Calculated properties

CrSnSe₃ (P2₁/m) by r2SCAN+rVV10 → ω_p 1.03 eV, Fermi velocity v_F (rms) 2.35 ×10⁵ m/s, electrical resistivity times electron MFP 114 ×10⁻¹⁶ Ω m², minimum plasma frequency 0.78 eV, ω_p,max 1.19 eV, best-axis ρλ 85.6 ×10⁻¹⁶ Ω m²
monticellite (CaMgSiO4) (Pnma), electrons by r2SCAN + SOC → S (300 K, doping 1e+18 cm⁻³) -396 μV K⁻¹, S (300 K, doping 1e+19 cm⁻³) -206 μV K⁻¹, S (300 K, doping 1e+20 cm⁻³) -65 μV K⁻¹
FePd₅ (Cmmm) by r2SCAN → √⟨u_a²⟩ of Fe at 298 K 0.081 Å, u_rms(Fe) along b at 298 K 0.084 Å, rms thermal displacement of Fe atoms parallel to c at 298 K 0.084 Å, √⟨u_a²⟩ of Pd at 298 K 0.074 Å, u_rms(Pd) along b at 298 K 0.074 Å, rms thermal displacement of Pd atoms parallel to c at 298 K 0.074 Å
Hf₂TiPd (P4/mmm) by r2SCAN → R at λ = 450 nm 44 %, R at λ = 550 nm 56 %, R at λ = 633 nm 64 %, R at λ = 650 nm 64 %
PtAu₂ (I4/mmm) by r2SCAN → E_f 0.03 eV atom⁻¹
SrCaSn2P2 (P4mm) by r2SCAN+rVV10 → ε_2 at 0.5 eV excluding the intraband (Drude) term 2.3, ε_2 at 0.75 eV excluding the intraband (Drude) term 2.2, ε_2 at 1 eV excluding the intraband (Drude) term 3.7, ε_2 at 1.25 eV excluding the intraband (Drude) term 10, ε_2 at 1.5 eV excluding the intraband (Drude) term 6.9, ε_2 at 2 eV excluding the intraband (Drude) term 8.9
TlPbVO₅ (C2/c) by r2SCAN → energy spacing of the two uppermost valence bands 0.16 eV
C₁₁H₁₂N₄ (P1̄) by r2SCAN+rVV10 → B/G 2.10, longitudinal elastic wave velocity (v_l) 3.82 km s⁻¹, transverse sound velocity 2.06 km s⁻¹, v_m 2.30 km s⁻¹, Debye temperature 328 K, minimum lattice thermal conductivity 1.0 W/m-K
Rb4K8SbAsBi2 (Imm2) by PBE0 → calculated minimum direct energy gap 0.980 eV
rhombohedral nickel subsulphide by HSE06+D3 (remark: D3 may have made this false) → net spin moment 0.00 μB per atom
Ni2IrPt2 (R-3m) by r2SCAN → volume-normalized absorption cross section of a small nanosphere in water (400–700 nm) 11 μm²/μm³, volume-normalized absorption cross section of a small nanosphere in water (700–1350 nm) 2.2 μm²/μm³
TiMn₃ (Cm) by r2SCAN → average QTAIM atomic volume of Ti 11.5 Å³, average QTAIM atomic volume of Mn 15.0 Å³
KBaBr₃ (R3̄) by HSE06 → calculated electronic band gap 5.72 eV
TaPd₈ (I4/mmm), (100) face, 12.4 Å film by EAM (force field) → surface energy σ 1.62 J m-2
Zr₈Ni₃Au (C222) by r2SCAN → ε_2 at 0.5 eV excluding the intraband (Drude) term 125, ε_2 at 0.75 eV excluding the intraband (Drude) term 86, ε_2 at 1 eV excluding the intraband (Drude) term 59, ε_2 at 1.25 eV excluding the intraband (Drude) term 44, ε_2 at 1.5 eV excluding the intraband (Drude) term 29, ε_2 at 2 eV excluding the intraband (Drude) term 20
BaCr(AsO₄)₂ (C2/m) by r2SCAN+U → main component V_zz of the EFG tensor at Ba -14.9 ×10²¹ V/m², EFG asymmetry parameter η at the Ba site 0.12, absolute value of the nuclear quadrupole coupling constant of barium 85.3 MHz, highest-frequency Ba NQR line 42.7 MHz, main component V_zz of the EFG tensor at Cr -6.88 ×10²¹ V/m², EFG asymmetry parameter η at the Cr site 0.96